DFT results

compound, symmetry, method, result
bcc aluminium, -, PBEsol+D3(BJ), unit cell volume (2 atoms) 31.90 Å³
tetragonal iron trigallide, "P4₂/mnm, tetragonal", r2SCAN+D4, unit cell volume 245.4 Å³; number of formula units Z 4; volume per atom 15.34 Å³
monoclinic SnGeSb₄Se₈, "Cm, monoclinic", PBE+D3(BJ), unit-cell volume 726.2 Å³; number of formula units Z 2; volume per atom 25.93 Å³
Li2IrTeSe5, P21/m, r2SCAN+rVV10, volume of the conventional unit cell (36 atoms) 854.6 Å³
tetragonal RhMgSc₂, "P4/mmm, tetragonal", r²SCAN, cell volume 80.00 Å³; number of atoms in the cell 4
Ir4Bi4TeS3, R3, PBEsol, cell volume (hexagonal axes) 730.8 Å³; number of formula units Z 3
tetragonal CaTiO3, I4/mcm, r2SCANh, volume of the unit cell 222.0 Å³; number of formula units Z 4; volume per atom 11.10 Å³
hexagonal Ba₃Na₄N, "P6₃/m, hexagonal", r²SCAN, volume of the unit cell 680.8 Å³; number of atoms in the cell 16